Calculated properties

LuOAt [Pmmn, #59] | r2SCAN+D4 | magnetic moment: 0.00 μB/formula unit
NaFe$_{2}$CrOF$_{8}$ [Pnma, #62] | r2SCAN+U | magnetic moment: 0.00 μB/formula unit
BiZr$_{2}$O$_{2}$ [I4/mmm, #139] | r2SCAN+rVV10 | magnetic moment: 0.00 μB/formula unit
PdInSn$_{2}$ [Cmce, #64] | r2SCAN+rVV10 | magnetic moment: 0.00 μB/formula unit
pseudowollastonite-type YSiO$_{2}$N [C2/c, #15] | r²SCAN | magnetic moment: 0.00 μB/formula unit
HfTaV$_{2}$S$_{8}$ [P2/m, #10] | rev-vdW-DF2 (remark: another spin order may be lower) | magnetic moment: 2.35 μB/formula unit
RbFeF6 [R-3m] | GGA-PBEsol (remark: another spin order may be lower) | magnetic moment: 3.00 μB/formula unit
K3Ag2O4 [Cmcm] | r²SCAN | magnetic moment: 0.00 μB/formula unit
Cr$_{5}$Ge$_{3}$ [I4/mcm, #140] | HSE06+D3 (remark: in its own antiferromagnetic order) | magnetic moment: 0.00 μB/formula unit
Eu2ZnNiO6 [P21/c] | r2SCAN+U | magnetic moment: 12.0 μB/formula unit
Cr$_{2}$TiS$_{4}$ [C2/m, #12] | r²SCAN (remark: the magnetic order is undecided) | magnetic moment: 7.95 μB/formula unit
Ag5Fe3Al2S10 [C222] | r²SCAN | magnetic moment: 0.00 μB/formula unit
ScAl2N3 [Cmc21] | r²SCAN | magnetic moment: 0.00 μB/formula unit
La$_{3}$RhO$_{7}$ [Cmcm, #63] | r²SCAN | magnetic moment: 2.00 μB/formula unit
PdPt$_{4}$Au [C2/m, #12] | r²SCAN (remark: the magnetic order is undecided) | magnetic moment: 0.95 μB/formula unit
Cd$_{3}$MnTe$_{4}$ [Pmm2, #25] | GGA-PBE | magnetic moment: 0.00 μB/formula unit
CdAsP [I2$_{1}$2$_{1}$2$_{1}$, #24] | r2SCAN+rVV10 | magnetic moment: 0.00 μB/formula unit
TlCdCrBr6 [P312] | rSCAN (remark: another spin order may be lower) | magnetic moment: 3.00 μB/formula unit
RbMn2CuP2 [I4/mmm] | r²SCAN | magnetic moment: 0.00 μB/formula unit
Rh2O3(II)-type Fe$_{2}$O$_{3}$ [Pbcn, #60] | r²SCAN (remark: other calculations of this phase find no net moment) | magnetic moment: 10.0 μB/formula unit
W$_{4}$Mo$_{3}$ [I4/mmm, #139] | r²SCAN | magnetic moment: 0.00 μB/formula unit
(BF$_{3}$)(PF$_{3}$) [Pna2$_{1}$, #33] | r2SCAN+rVV10 | magnetic moment: 0.00 μB/formula unit
Li$_{5}$AlO$_{4}$ [Pmmn, #59] | GGA-PBEsol | magnetic moment: 0.00 μB/formula unit
perovskite RbCoF$_{3}$ | r2SCAN+D3 (remark: in its own antiferromagnetic order) | magnetic moment: 0.00 μB/formula unit